First-principles data

monoclinic Ba₃Sn₂S₇ [P2₁/c]
functional: r2SCAN+rVV10
modulus of rigidity (G): 16.0 GPa
E: 41.5 GPa
Poisson's ratio: 0.30
theoretical density: 4.20 g/cm³
inverse volume compressibility: 33.6 GPa
universal elastic anisotropy index: 0.39
measured: density = 4.21 g/cm³ (monoclinic, X-ray diffraction)